Computed values

At the DFT-r2SCAN level, MgRuO4 (#30) (at 300 K) shows a median mean free path Λ of thermal energy carriers of 28 nm, a median heat-carrier speed of 3.7 km s⁻¹ and a median lifetime of the phonons responsible for heat conduction of 6.2 ps.
At the DFT-r2SCAN level, CoAuS2 (#194) (at 600 K) shows a median mean free path Λ of thermal energy carriers of 35 nm, a median heat-carrier speed of 3.3 km s⁻¹ and a median lifetime of the phonons responsible for heat conduction of 9.7 ps.
According to r2SCAN+U, MnSc2SnO6 (#146) (at 300 K) has a median mean free path Λ of thermal energy carriers of 75 nm, a median heat-carrier speed of 3.6 km s⁻¹ and a median lifetime of the phonons responsible for heat conduction of 16 ps.
According to DFT-r2SCAN, LaZnAsO (#166) (at 600 K) has a median mean free path Λ of thermal energy carriers of 32 nm, a median heat-carrier speed of 2.5 km s⁻¹ and a median lifetime of the phonons responsible for heat conduction of 11 ps.
According to DFT-r2SCAN, SrCaSn2O6 (#31) (at 300 K) has a median mean free path Λ of thermal energy carriers of 37 nm, a median heat-carrier speed of 3.4 km s⁻¹ and a median lifetime of the phonons responsible for heat conduction of 11 ps.
According to DFT-r2SCAN, ZrPdSn (#216) (at 600 K) has a median mean free path Λ of thermal energy carriers of 22 nm, a median heat-carrier speed of 2.5 km s⁻¹ and a median lifetime of the phonons responsible for heat conduction of 8.0 ps.
At the r2SCAN+U level, V3OF5 (#12) (at 600 K) shows a median mean free path Λ of thermal energy carriers of 9.9 nm, a median heat-carrier speed of 3.1 km s⁻¹ and a median lifetime of the phonons responsible for heat conduction of 2.6 ps.
At the DFT-r2SCAN level, Na2HgO2 (I4/mmm) (at 300 K) shows a median mean free path Λ of thermal energy carriers of 25 nm, a median heat-carrier speed of 2.1 km s⁻¹ and a median lifetime of the phonons responsible for heat conduction of 12 ps.
According to r2SCAN+U, CaV(CO3)2 (#148) (at 300 K) has a median mean free path Λ of thermal energy carriers of 23 nm, a median heat-carrier speed of 3.5 km s⁻¹ and a median lifetime of the phonons responsible for heat conduction of 5.2 ps.
At the DFT-r2SCAN level, Cr2GaC (#194) (at 600 K) shows a median mean free path Λ of thermal energy carriers of 10 nm, a median heat-carrier speed of 3.0 km s⁻¹ and a median lifetime of the phonons responsible for heat conduction of 3.3 ps.
At the DFT-r2SCAN level, BaPr2CoS5 (#140) (at 300 K) shows a median mean free path Λ of thermal energy carriers of 17 nm, a median heat-carrier speed of 2.4 km s⁻¹ and a median lifetime of the phonons responsible for heat conduction of 7.2 ps.
According to r2SCAN+U, CoCr(BO3)2 (#148) (at 600 K) has a median mean free path Λ of thermal energy carriers of 32 nm, a median heat-carrier speed of 5.0 km s⁻¹ and a median lifetime of the phonons responsible for heat conduction of 5.9 ps.
At the r2SCAN+U level, ZnNi9O10 (#2) (at 600 K) shows a median mean free path Λ of thermal energy carriers of 36 nm, a median heat-carrier speed of 3.6 km s⁻¹ and a median lifetime of the phonons responsible for heat conduction of 8.5 ps.
At the DFT-r2SCAN level, Sr4RuO6 (#167) (at 600 K) shows a median mean free path Λ of thermal energy carriers of 12 nm, a median heat-carrier speed of 2.9 km s⁻¹ and a median lifetime of the phonons responsible for heat conduction of 3.1 ps.
According to DFT-r2SCAN, Hf3Ge (#86) (at 600 K) has a median mean free path Λ of thermal energy carriers of 15 nm, a median heat-carrier speed of 2.1 km s⁻¹ and a median lifetime of the phonons responsible for heat conduction of 7.5 ps.
At the DFT-r2SCAN level, YN (#194) (at 600 K) shows a median mean free path Λ of thermal energy carriers of 57 nm, a median heat-carrier speed of 3.8 km s⁻¹ and a median lifetime of the phonons responsible for heat conduction of 13 ps.
According to DFT-r2SCAN, CaGeWO6 (#163) (at 300 K) has a median mean free path Λ of thermal energy carriers of 29 nm, a median heat-carrier speed of 2.8 km s⁻¹ and a median lifetime of the phonons responsible for heat conduction of 10 ps.
According to r2SCAN+rVV10, Ca3Te2Se (#71) (at 600 K) has a median mean free path Λ of thermal energy carriers of 23 nm, a median heat-carrier speed of 2.2 km s⁻¹ and a median lifetime of the phonons responsible for heat conduction of 10 ps.
According to r2SCAN+U, CoMnWO6 (P-31c) (at 600 K) has a median mean free path Λ of thermal energy carriers of 23 nm, a median heat-carrier speed of 3.0 km s⁻¹ and a median lifetime of the phonons responsible for heat conduction of 5.6 ps.
According to DFT-r2SCAN, LiGdP4O12 (#15) (at 600 K) has a median mean free path Λ of thermal energy carriers of 10 nm, a median heat-carrier speed of 2.9 km s⁻¹ and a median lifetime of the phonons responsible for heat conduction of 3.4 ps.
According to DFT-r2SCAN, Pb3O4 (#55) (at 300 K) has a median mean free path Λ of thermal energy carriers of 6.9 nm, a median heat-carrier speed of 1.6 km s⁻¹ and a median lifetime of the phonons responsible for heat conduction of 4.4 ps.
At the r2SCAN+U+rVV10 level, MnBr2 (#164) (at 300 K) shows a median mean free path Λ of thermal energy carriers of 13 nm, a median heat-carrier speed of 1.9 km s⁻¹ and a median lifetime of the phonons responsible for heat conduction of 5.6 ps.
At the DFT-r2SCAN level, Ba2SrO3 (#71) (at 300 K) shows a median mean free path Λ of thermal energy carriers of 17 nm, a median heat-carrier speed of 2.5 km s⁻¹ and a median lifetime of the phonons responsible for heat conduction of 6.3 ps.
According to DFT-r2SCAN, Ba2Y(CO3)2F3 (Pbcn) (at 600 K) has a median mean free path Λ of thermal energy carriers of 8.8 nm, a median heat-carrier speed of 2.4 km s⁻¹ and a median lifetime of the phonons responsible for heat conduction of 3.4 ps.
At the r2SCAN+U level, MgMnVF6 (#102) (at 300 K) shows a median mean free path Λ of thermal energy carriers of 22 nm, a median heat-carrier speed of 3.0 km s⁻¹ and a median lifetime of the phonons responsible for heat conduction of 6.6 ps.
According to r2SCAN+U, NiMn4O8 (#12) (at 300 K) has a median mean free path Λ of thermal energy carriers of 42 nm, a median heat-carrier speed of 4.1 km s⁻¹ and a median lifetime of the phonons responsible for heat conduction of 10 ps.
At the r2SCAN+rVV10 level, MgGa2Se2S2 (#166) (at 600 K) shows a median mean free path Λ of thermal energy carriers of 33 nm, a median heat-carrier speed of 2.4 km s⁻¹ and a median lifetime of the phonons responsible for heat conduction of 13 ps.
According to r2SCAN+U, CaTi2O4-type MgCr2O4 (at 600 K) has a median mean free path Λ of thermal energy carriers of 12 nm, a median heat-carrier speed of 4.5 km s⁻¹ and a median lifetime of the phonons responsible for heat conduction of 2.1 ps.
According to DFT-r2SCAN, KLiZnO2 (C2/m) (at 300 K) has a median mean free path Λ of thermal energy carriers of 14 nm, a median heat-carrier speed of 2.7 km s⁻¹ and a median lifetime of the phonons responsible for heat conduction of 4.9 ps.
According to DFT-r2SCAN, InGaAl2O6 (#15) (at 300 K) has a median mean free path Λ of thermal energy carriers of 48 nm, a median heat-carrier speed of 3.6 km s⁻¹ and a median lifetime of the phonons responsible for heat conduction of 13 ps.
At the r2SCAN+rVV10 level, KPrTe4 (#125) (at 300 K) shows a median mean free path Λ of thermal energy carriers of 19 nm, a median heat-carrier speed of 1.6 km s⁻¹ and a median lifetime of the phonons responsible for heat conduction of 11 ps.
At the DFT-r2SCAN level, orthorhombic perovskite NaSbO3 (at 600 K) shows a median mean free path Λ of thermal energy carriers of 12 nm, a median heat-carrier speed of 3.6 km s⁻¹ and a median lifetime of the phonons responsible for heat conduction of 3.2 ps.